With hybrid DFT (HSE06), we obtain for Ca$_2$CuZn$_2$SbAs$_2$ (space group P6$_3$/mmc, #194) a unit cell volume of 357.1 Å³ and a number of formula units Z of 2.